Simulation summary

Compound, Symmetry, Functional, Result
monoclinic BiAsO3, P21/c, r2SCAN meta-GGA, unit cell volume 312.6 Å³; number of atoms in the cell 20
W2InGaO8, Imm2, r2SCAN meta-GGA, volume of the conventional unit cell (24 atoms) 271.7 Å³; volume per atom 11.32 Å³
orthorhombic BTe, Fmm2, HSE06+D3, volume of the unit cell (16 atoms) 333.9 Å³
orthorhombic Ir2VO7, Pna21, r²SCAN+rVV10, unit cell volume 416.8 Å³; number of atoms in the cell 40
tetragonal InGa2AlP4, I-4, DFT (PBEsol), unit cell volume 342.2 Å³; number of formula units Z 2
Re2C, P63/mmc, r2SCAN meta-GGA, unit cell volume 69.06 Å³; number of atoms in the cell 6; volume per atom 11.51 Å³
triclinic InGa2AlO6, P1, MACE-MPA-0 (machine-learned potential), unit cell volume 214.6 Å³; number of formula units Z 2; volume per atom 10.73 Å³
monoclinic Au3CuSn4, C2/m, DFT (PBEsol), unit cell volume 343.1 Å³; number of atoms in the cell 16